compound	space group	functional	remark	result
Sn₄AuNi	P4/mmm	BLYP	-	cell volume V (Z = 1) 153.2 Å³
iron(III) fluoride (FeF₃)	R32	r2SCAN+U	-	cell volume V (hexagonal axes) 870.6 Å³; number of atoms in the cell 60
Rh₃WTi₂	P4/mmm	SevenNet-l3i5 (machine-learned potential)	-	cell volume V (6 atoms) 90.23 Å³; volume per atom 15.04 Å³
zinc-blende SiGe	-	optB88-vdW	-	cell volume V 176.7 Å³; number of formula units Z 4
rock-salt ytterbium monoselenide	-	PBE0	-	cell volume V 211.9 Å³; number of atoms in the cell 8; volume per atom 26.49 Å³
SrFeO2Cl	C2/m	CHGNet 0.3.0 (machine-learned potential)	not the ground state	cell volume V (Z = 4) 375.4 Å³; volume per atom 18.77 Å³
CeNa₂RbBr₈	P2/m	r2SCAN+rVV10	-	cell volume V (Z = 1) 414.1 Å³
W₆GeSi₂	P-62m	PET-OMat-S (machine-learned potential)	-	cell volume V (Z = 1) 136.3 Å³